Calculated properties

At the PBEsol level, Au2SnGeBr6 (R-3) shows a mean electron mass of 0.23 m_e.

At the PBEsol level, TiAuAl (F-43m) shows a mean electron mass of 0.59 m_e.